First-principles data

## Cs2(HTe)(SeH) [Pm]
r2SCAN+rVV10 results
electron density-of-states effective mass: 0.87 m₀
300 K effective density of conduction-band states NC: 2.1e+19 cm^-3
energy separation to the next conduction band: 0.36 eV
hole effective mass: 1.3 m₀
effective hole mass for density of states calculations: 1.8 m₀
effective density of states in the valence band at room temperature: 5.9e+19 cm^-3

## boron phosphide (110) with a ScPtSb(110) overlayer
r2SCAN+rVV10 with HSE06 band edges results
valence band offset Ev(ScPtSb) − Ev(BP): 0.842 eV
conduction band offset Ec(ScPtSb) − Ec(BP): -0.331 eV

## Ca4RuO6 [R-3c]
DFT-r2SCAN results
magnetic moment per atom: 0.00 μB per atom

## Y2PtZn [P4/mmm]
MACE-MPA-0 (machine-learned potential) results
shear modulus (VRH average): 35.11 GPa
Young's modulus (Voigt–Reuss–Hill average): 91.68 GPa
elastic modulus C11: 124.6 GPa
elastic modulus C12: 60.77 GPa
elastic modulus C13: 57.48 GPa
elastic modulus C33: 108.3 GPa

## ordered W0.75Mo0.25Se2 [P-6m2], electrons
r2SCAN + SOC results
remark: The undoped crystal's own electrons and holes change the coefficient by 10 μV/K or more up to 10¹⁸ per cm³ at 900 K, and the second set's often at heavier doping and lower temperature too. Those values hang on the gap, and on giving electrons and holes the same relaxation time. r2SCAN usually makes a gap too narrow. HSE06 gives these bands a gap of 1.31 eV
Seebeck coefficient S at T = 600 K and doping concentration 1e+18 cm⁻³: -672 uV/K
Seebeck coefficient S at T = 600 K and doping concentration 1e+19 cm⁻³: -474 uV/K
Seebeck coefficient S at T = 600 K and doping concentration 1e+20 cm⁻³: -279 uV/K
Seebeck coefficient S at T = 600 K and doping concentration 1e+21 cm⁻³: -107 uV/K

## TiNi5 [Cmmm]
DFT-PBEsol results
atomic volume: 11.0 Å³ per atom

## NaMg2(SO3)2(OH)·H2O [P-1]
r2SCAN+rVV10 results
root-mean-square displacement of oxygen atoms along a at 298 K: 0.100 Å
O rms displacement from equilibrium along b, ⟨u_b²⟩^(1/2), at 298 K: 0.120 Å
rms thermal displacement of O atoms parallel to c at 298 K: 0.112 Å

## Tl2Ge2S5 [C2/c]
r2SCAN+rVV10 shifted to the HSE06 gap results
direct absorption edge (α = 1 μm⁻¹): 3.00 eV
theoretical energy difference ΔE (absorption onset minus band gap): 0.23 eV
direct absorption edge (α = 10 μm⁻¹): 3.31 eV
589 nm absorption coefficient due to k-conserving transitions: 0.00 per μm
ideal solar cell efficiency for a 0.5 μm thick absorber with direct absorption only: 4.3 %

## CrCu2Pd [P4/mmm], cell parameters taken from CrPt2Pd
LDA+SOC results
electronic density of states near the Fermi level (within about 0.2 eV): 0.685 states/eV per atom
largest atomic spin magnetic moment: 3.372 μB
maximum absolute site-resolved orbital moment m_orb: 0.009 μB

## LiSr2Al(CN2)4 [C2/c]
DFT-r2SCAN results
distance between the nearest carbon and nitrogen atoms: 1.20 Å
distance between the nearest aluminum and nitrogen atoms: 1.85 Å
distance between the nearest lithium and nitrogen atoms: 2.05 Å
distance between the nearest strontium and nitrogen atoms: 2.53 Å

## 1L tungsten disulfide/nickel(111)
r2SCAN+rVV10 results
work per unit area to rigidly separate the interface: 1.189 J m⁻²
interlayer spacing at the contact: 2.145 Å
contact work function: 5.035 eV
VL shift on addition of the two-dimensional layer: -0.411 eV

## alpha-GeTe [R3m], +1% biaxial strain in the (0001) plane
DFT-r2SCAN results
εzz (z normal to the (0001) plane): -1.083 %